Simulation summary

Compound & Symmetry & Theory & Result \\
\hline
triclinic Ba7BeGe8O24 & P1 & hybrid DFT (HSE06) & net magnetic moment 0.00 μB per atom \\
monoclinic OsAsP & P2/m & hybrid DFT (HSE06) & calculated least direct gap 1.60 eV; calculated band gap with spin-orbit coupling 1.22 eV \\